formula	space group	theory	result
intermetallic Zr2Rh4AlBi	R-3m	DFT (PBEsol)	volume of the unit cell (hexagonal axes, Z = 3) 401.9 Å³
L11 PtCo	R-3m	EAM (force field)	cell volume (hexagonal axes) 77.46 Å³; number of atoms in the cell 6; volume per atom 12.91 Å³
PbSnO3	I4/mcm	DFT (PBEsol)	volume of the conventional unit cell 269.4 Å³; number of atoms in the cell 20; volume per atom 13.47 Å³
rock-salt ZnO	Fm-3m	DFT (PBEsol)	unit cell volume 77.58 Å³; number of formula units Z 4
LiMnAs (lithium manganese arsenide)	P4/nmm	DFT (PBEsol)	unit-cell volume 100.6 Å³; number of atoms in the cell 6
Mg2NiS4 (magnesium nickel sulfide)	Imma	DFT (PBEsol)	unit cell volume 518.8 Å³; number of formula units Z 4
Pt2NiIn	P4/mmm	PET-OMat-S (machine-learned potential)	cell volume (Z = 1) 62.06 Å³
Li4CoFeS4 (lithium cobalt iron sulfide)	P-42m	r2SCAN meta-GGA	unit cell volume (10 atoms) 166.0 Å³